First-principles data

When WPd9Zn2 [P4/mmm] is calculated with DFT-r2SCAN, the energy above hull is 35 meV/atom, the cohesive energy is 4.24 eV/atom, the states at Fermi level is 0.58 per eV per atom, the unenhanced Sommerfeld coefficient is 16.4 mJ/(mol K²), the density is 12.01 g/cm³ and the formation energy with spin-orbit coupling is -0.252 eV/atom. We ran PBEsol+DMFT on Pd1 Se2 Sn6 [P-62m, No. 189] and found that its electronic heat capacity coefficient γ is 8.379 mJ/(mol K²). We ran DFT-r2SCAN on Ag2 Al1 O4 Sc1 [P-3m1, No. 164] and found that its isochoric heat capacity (50 K) is 30.4 J/(mol K), its isochoric heat capacity (100 K) is 64.8 J/(mol K), its isochoric heat capacity (200 K) is 122.4 J/(mol K), its isochoric heat capacity (298 K) is 154.4 J/(mol K), its isochoric heat capacity (600 K) is 186.4 J/(mol K) and its isochoric heat capacity (1000 K) is 194.4 J/(mol K). We ran PBEsol+DMFT on Fe1 Ta4 Zn1 [P4/mmm, No. 123] and found that its electronic heat capacity coefficient γ is 16.134 mJ/(mol K²). When Ba1 Ge2 Pd2 [Cmcm, No. 63] is calculated with DFT-r2SCAN, the energy above hull is 0.0 meV/atom, the cohesive energy is 4.32 eV/atom, the states at Fermi level is 0.28 per eV per atom, the unenhanced Sommerfeld coefficient is 3.35 mJ/(mol K²) and the density is 7.07 g/cm³. When Co3 La1 O6 [C2/m, No. 12] is calculated with r2SCAN+U, the isochoric heat capacity (50 K) is 19 J/(mol K), the isochoric heat capacity (100 K) is 51 J/(mol K), the isochoric heat capacity (200 K) is 125 J/(mol K), the isochoric heat capacity (298 K) is 175 J/(mol K), the isochoric heat capacity (600 K) is 226 J/(mol K) and the isochoric heat capacity (1000 K) is 241 J/(mol K). When Co3 Fe1 Se4 [Cm, No. 8] is calculated with DFT-r2SCAN, the energy above hull is 39 meV/atom, the cohesive energy is 3.92 eV/atom, the states at Fermi level is 0.09 per eV per atom, the unenhanced Sommerfeld coefficient is 1.76 mJ/(mol K²) and the density is 5.41 g/cm³. When In2 Ni3 Sr1 [P6/mmm, No. 191] is calculated with DFT-r2SCAN, the energy above hull is 146 meV/atom, the cohesive energy is 3.59 eV/atom, the states at Fermi level is 0.33 per eV per atom, the unenhanced Sommerfeld coefficient is 4.74 mJ/(mol K²) and the density is 7.40 g/cm³. When YCN2F [Cmcm] is calculated with DFT-r2SCAN, the lowest optical phonon at the zone centre (negative if imaginary) is 132.1 cm⁻¹, the mean linear thermal expansion coefficient at 300 K is 9.841 10⁻⁶/K, the mean Grüneisen parameter at 300 K is 1.038, the heat capacity at constant pressure at 300 K is 88.45 J/(mol K) and the entropy at 298.15 K is 88.45 J/(mol K). When LaCo2Ge2 [I4/mmm] is calculated with DFT-r2SCAN, the vibrational entropy (50 K) is 14.5 J/(mol K), the vibrational entropy (100 K) is 53.5 J/(mol K), the vibrational entropy (200 K) is 119.5 J/(mol K), the vibrational entropy (298 K) is 165.0 J/(mol K), the vibrational entropy (600 K) is 249.0 J/(mol K) and the vibrational entropy (1000 K) is 312.5 J/(mol K). We ran PBEsol+DMFT on paramontroseite vanadium dioxide (VO2) and found that its electronic heat capacity coefficient γ is 27.723 mJ/(mol K²). When A15 trichromium silicide (Cr3Si) (-2% biaxial strain in the (111) plane) is calculated with PBEsol+DMFT, the electronic heat capacity coefficient γ is 7.660 mJ/(mol K²). We ran DFT-r2SCAN on Au3 Cu1 Ti4 [P4mm, No. 99] and found that its energy above hull is 18 meV/atom, its cohesive energy is 4.50 eV/atom, its states at Fermi level is 0.51 per eV per atom, its unenhanced Sommerfeld coefficient is 9.60 mJ/(mol K²), its density is 10.84 g/cm³ and its formation energy with spin-orbit coupling is -0.408 eV/atom. We ran DFT-r2SCAN on Au2 Mg1 Mn1 [P4/mmm, No. 123] and found that its energy above hull is 23 meV/atom, its cohesive energy is 3.40 eV/atom, its states at Fermi level is 0.35 per eV per atom, its unenhanced Sommerfeld coefficient is 3.28 mJ/(mol K²), its density is 11.53 g/cm³ and its formation energy with spin-orbit coupling is -0.468 eV/atom. When MgNbGa2 [P4/mmm] is calculated with DFT-r2SCAN, the energy above hull is 98 meV/atom, the cohesive energy is 3.66 eV/atom, the states at Fermi level is 0.43 per eV per atom, the unenhanced Sommerfeld coefficient is 4.08 mJ/(mol K²) and the density is 6.48 g/cm³. When Al7 Au3 Sm1 [R-3c, No. 167] is calculated with DFT-r2SCAN (remark: 4f levels left out), the energy above hull is 5 meV/atom, the states at Fermi level is 0.18 per eV per atom, the unenhanced Sommerfeld coefficient is 4.6 mJ/(mol K²), the density is 7.78 g/cm³ and the formation energy with spin-orbit coupling is -0.574 eV/atom. We ran DFT-r2SCAN on Sr2Au7Ga2 [C2/m] and found that its energy above hull is 79 meV/atom, its cohesive energy is 3.52 eV/atom, its states at Fermi level is 0.38 per eV per atom, its unenhanced Sommerfeld coefficient is 10.0 mJ/(mol K²), its density is 11.67 g/cm³ and its formation energy with spin-orbit coupling is -0.500 eV/atom. We ran DFT-r2SCAN on Bi4 Ca2 Rh3 [Fmmm, No. 69] and found that its energy above hull is 85 meV/atom, its cohesive energy is 3.74 eV/atom, its states at Fermi level is 0.39 per eV per atom, its unenhanced Sommerfeld coefficient is 8.19 mJ/(mol K²), its density is 9.22 g/cm³ and its formation energy with spin-orbit coupling is -0.417 eV/atom. When Mg2 Ni1 [I4/mcm, No. 140] is calculated with PBEsol+DMFT, the electronic heat capacity coefficient γ is 2.295 mJ/(mol K²). We ran r2SCAN+rVV10, harmonic on As1 Ni1 Sb1 [P2₁3, No. 198] and found that its top of the phonon spectrum by r2SCAN is 252 cm⁻¹, its vibrational entropy at 298 K by r2SCAN is 96.0 J/(mol K), its most imaginary phonon (negative, or 0 if there is none) by r2SCAN is 0 cm⁻¹, its root-mean-square displacement of Sb along one axis at 0 K by r2SCAN is 0.0346 Å, its mean frequency of Sb's vibrations by r2SCAN is 135 cm⁻¹ and its mean force constant of Sb by r2SCAN is 149 N/m. When Be31InPTe31 [P1] is calculated with a learned potential, harmonic, on a structure that the potential relaxed and DFT didn't, the ratio of the lowest phonon gap's upper edge to its lower (1 if there is no gap) by a learned potential is 1.23, the zero-point energy by a learned potential is 53.6 meV per atom and the vibrational entropy at 298 K by a learned potential is 1664 J/(mol K). We ran PBEsol+DMFT on PbRu2O6 [P-31m] (on the lattice of PbMn2O6) and found that its electronic heat capacity coefficient γ is 31.644 mJ/(mol K²). When the (111) In2 N1 Ti6 surface [Fm-3m, No. 225] (4.8 Å film) is calculated with PBEsol+DMFT, the electronic heat capacity coefficient γ is 54.270 mJ/(mol K²). We ran PBEsol+DMFT on As1 Mn1 Mo1 [F-43m, No. 216] and found that its electronic heat capacity coefficient γ is 1.689 mJ/(mol K²). When Co1 Ni2 Y3 [P4/mmm, No. 123] is calculated with DFT-r2SCAN, the energy above hull is 43 meV/atom, the cohesive energy is 4.64 eV/atom, the states at Fermi level is 0.49 per eV per atom, the unenhanced Sommerfeld coefficient is 6.96 mJ/(mol K²) and the density is 6.37 g/cm³. We ran DFT-r2SCAN on Hf2 Ir1 Ta3 [P6₃/mmc, No. 194] and found that its energy above hull is 0.0 meV/atom, its cohesive energy is 7.70 eV/atom, its states at Fermi level is 0.54 per eV per atom, its unenhanced Sommerfeld coefficient is 7.62 mJ/(mol K²), its density is 15.93 g/cm³ and its formation energy with spin-orbit coupling is -0.429 eV/atom. We ran DFT-r2SCAN on chalcopyrite zinc silicon arsenide (ZnSiAs2) and found that its isochoric heat capacity (50 K) is 23.6 J/(mol K), its isochoric heat capacity (100 K) is 52.0 J/(mol K), its isochoric heat capacity (200 K) is 80.0 J/(mol K), its isochoric heat capacity (298 K) is 89.6 J/(mol K), its isochoric heat capacity (600 K) is 97.2 J/(mol K) and its isochoric heat capacity (1000 K) is 98.8 J/(mol K). When pyrite-type PtP2 [Pa-3] is calculated with PET-OMAD-S (machine-learned potential), the lowest optical phonon at the zone centre (negative if imaginary) is 114.8 cm⁻¹, the mean linear thermal expansion coefficient at 300 K is 5.444 10⁻⁶/K, the mean Grüneisen parameter at 300 K is 1.249, the heat capacity at constant pressure at 300 K is 63.27 J/(mol K) and the entropy at 298.15 K is 66.93 J/(mol K). When shandite Rh₃Tl₂S₂ is calculated with r2SCAN+rVV10, quasi-harmonic to first order, at constant pressure, with the electrons' part, if any, the heat capacity at constant pressure at 300 K by r2SCAN is 169.4 J/(mol K). When Au₇Ga₂ with 2 of 21 Au atoms replaced by Cu and 2 of 6 Ga atoms by In is calculated with DFT-r2SCAN, the volume change on forming from the elements is -4.89 %, the heat of formation is -0.0866 eV/atom and the energy above competing phases is 0.029 eV/atom. We ran DFT-r2SCAN on Be1 N4 Si2 Zn1 [I-4, No. 82] and found that its vibrational entropy (50 K) is 1.6 J/(mol K), its vibrational entropy (100 K) is 11.2 J/(mol K), its vibrational entropy (200 K) is 44.0 J/(mol K), its vibrational entropy (298 K) is 80.8 J/(mol K), its vibrational entropy (600 K) is 182.4 J/(mol K) and its vibrational entropy (1000 K) is 274.4 J/(mol K). We ran r2SCAN+rVV10 on As1 Sr2 Zn1 [Amm2, No. 38] and found that its energy above hull is 114 meV/atom, its cohesive energy is 2.99 eV/atom, its states at Fermi level is 0.31 per eV per atom, its unenhanced Sommerfeld coefficient is 2.92 mJ/(mol K²) and its density is 4.57 g/cm³.